W4Ru3Co (I4/mmm) by r2SCAN => unit cell volume 229.5 Å³, number of atoms in the cell 16
Cu2FCl (P4/mmm) by PET-MAD-S 1.6 (machine-learned potential) => unit cell volume (Z = 1) 55.59 Å³